Simulation summary

According to DFT (r2SCAN), Pd8SiSb2 in C2/m has an ε_1 at 633 nm of -5.3 and an absorptive part ε_2 of the complex permittivity for 633 nm light of 16.
At the DFT (r2SCAN) level, LaPd7 in Fm-3m shows an ε_1 at 633 nm of -2.7 and an absorptive part ε_2 of the complex permittivity for 633 nm light of 12.
According to DFT (r2SCAN), Pt4Cu3Ga in P4/mmm has an ε_1 at 633 nm of -9.1 and an absorptive part ε_2 of the complex permittivity for 633 nm light of 22.
At the DFT (r2SCAN) level, Mg3RhAg2In3 in P-62m shows an ε_1 at 633 nm of -7.1 and an absorptive part ε_2 of the complex permittivity for 633 nm light of 20.
According to r²SCAN+U, Sr2NiO3F in I4mm has an ε_1 at 633 nm of 2.8 and an absorptive part ε_2 of the complex permittivity for 633 nm light of 0.95.
According to DFT (r2SCAN), Sr2LaRh4Sn3 in P-4m2 has an ε_1 at 633 nm of 4.8 and an absorptive part ε_2 of the complex permittivity for 633 nm light of 15.
At the DFT (r2SCAN) level, Mg2RhCu3 in R-3m shows an ε_1 at 633 nm of -11 and an absorptive part ε_2 of the complex permittivity for 633 nm light of 24.
At the DFT (r2SCAN) level, SrNiAgGe2 in I-4m2 shows an ε_1 at 633 nm of 1.6 and an absorptive part ε_2 of the complex permittivity for 633 nm light of 8.3.
At the r²SCAN+rVV10 level, Sr4CaY3Te8 in R-3m shows an ε_1 at 633 nm of 3.3 and an absorptive part ε_2 of the complex permittivity for 633 nm light of 1.3.
According to DFT (r2SCAN), La3Cu2Si3 in Cmcm has an ε_1 at 633 nm of 2.5 and an absorptive part ε_2 of the complex permittivity for 633 nm light of 18.
At the DFT (r2SCAN) level, Ag2Au7Al2 in Imm2 shows an ε_1 at 633 nm of -17 and an absorptive part ε_2 of the complex permittivity for 633 nm light of 12.
According to DFT (r2SCAN), YSc2Zr in Amm2 has an ε_1 at 633 nm of -0.68 and an absorptive part ε_2 of the complex permittivity for 633 nm light of 26.
According to r²SCAN+rVV10, TlCuZrTeS2 in Cmcm has an ε_1 at 633 nm of 12 and an absorptive part ε_2 of the complex permittivity for 633 nm light of 8.6.
According to DFT (r2SCAN), beta-BaZn2As2 in I4/mmm has an ε_1 at 633 nm of 17 and an absorptive part ε_2 of the complex permittivity for 633 nm light of 2.0.
At the DFT (r2SCAN) level, Ba2PtAu in P21/m shows an ε_1 at 633 nm of 6.9 and an absorptive part ε_2 of the complex permittivity for 633 nm light of 13.
According to DFT (r2SCAN), Y2CuAu in P21/m has an ε_1 at 633 nm of -9.4 and an absorptive part ε_2 of the complex permittivity for 633 nm light of 12.